Simulation summary

cubic NiFe4Nb (No. 216) by r2SCAN → per-atom electron population of the occupied Nb(4d) states 4.4, occupied Nb 4d band centre relative to EF -2.77 eV, per-atom electron population of the occupied Fe(3d) states 6.8, occupied Fe 3d band centre relative to EF -2.66 eV, per-atom electron population of the occupied Ni(3d) states 8.8, occupied Ni 3d band centre relative to EF -2.10 eV
monoclinic ordered TiGe0.5Si0.5 (No. 11) by r2SCAN → per-atom electron population of the occupied Ti(3d) states 3.1, occupied Ti 3d band centre relative to EF -1.96 eV, per-atom electron population of the occupied Ge(4s) states 1.3, occupied Ge 4s band centre relative to EF -9.52 eV, per-atom electron population of the occupied Ge(4p) states 3.0, occupied Ge 4p band centre relative to EF -3.81 eV
monoclinic K2CaMg5Si8O24H2 (No. 5) by r2SCAN → per-atom electron population of the occupied K(3p) states 6.0, normalized first moment of the occupied K 3p projected density of states about the VBM -11.22 eV, per-atom electron population of the occupied H(1s) states 0.3, normalized first moment of the occupied H 1s projected density of states about the VBM -5.67 eV, per-atom electron population of the occupied Si(3p) states 0.9, normalized first moment of the occupied Si 3p projected density of states about the VBM -4.76 eV
monoclinic Al2CaTeO6 (No. 15) by r2SCAN → per-atom electron population of the occupied Al(3p) states 0.7, normalized first moment of the occupied Al 3p projected density of states about the VBM -3.43 eV, per-atom electron population of the occupied Te(5s) states 1.4, normalized first moment of the occupied Te 5s projected density of states about the VBM -8.31 eV, per-atom electron population of the occupied Te(5p) states 1.8, normalized first moment of the occupied Te 5p projected density of states about the VBM -4.75 eV
La2Ir4Ga3Sn (P-4m2) by r2SCAN → per-atom electron population of the occupied La(5d) states 2.0, occupied La 5d band centre relative to EF -2.95 eV, per-atom electron population of the occupied La(4f) states 0.2, occupied La 4f band centre relative to EF -1.95 eV, per-atom electron population of the occupied Ir(5d) states 8.1, occupied Ir 5d band centre relative to EF -2.61 eV
monoclinic SnInAg5 (No. 15) by r2SCAN → per-atom electron population of the occupied Ag(4d) states 9.8, occupied Ag 4d band centre relative to EF -5.17 eV, per-atom electron population of the occupied In(5s) states 1.4, occupied In 5s band centre relative to EF -5.88 eV, per-atom electron population of the occupied In(5p) states 2.5, occupied In 5p band centre relative to EF -3.29 eV
orthorhombic CrRb2BrCl3 (No. 41) by r2SCAN+U+rVV10 → per-atom electron population of the occupied Cl(3p) states 5.7, normalized first moment of the occupied Cl 3p projected density of states about the VBM -3.79 eV
orthorhombic Ga2Y3La (No. 26) by r2SCAN → per-atom electron population of the occupied La(5d) states 2.2, occupied La 5d band centre relative to EF -1.29 eV, per-atom electron population of the occupied La(4f) states 0.1, occupied La 4f band centre relative to EF -0.88 eV, per-atom electron population of the occupied Y(4d) states 1.9, occupied Y 4d band centre relative to EF -1.38 eV